Q: What does LDA give for Cd4HgSeTe4 (space group I4mm)?
A: The unit-cell volume is 515.6 Å³, the number of formula units Z is 2 and the volume per atom is 25.78 Å³.

Q: What does r²SCAN give for AuSc4TeSe2 (space group P2/m)?
A: The unit-cell volume is 176.1 Å³ and the number of atoms in the cell is 8.